Calculated properties

Task: estimate the DFT-r2SCAN result for K3PdF6 (P21/c, monoclinic).
Answer: effective density of valence states at 300 K 1e+21 per cm³, distance to the next valence band of its spin 0.00 eV and distance to the valence top of the other spin 1.21 eV

Task: estimate the DFT-r2SCAN result for Na4PaU3N8 (R-3m).
Answer: effective density of valence states at 300 K 4.1e+20 per cm³, distance to the next valence band of its spin 0.15 eV and distance to the valence top of the other spin 0.17 eV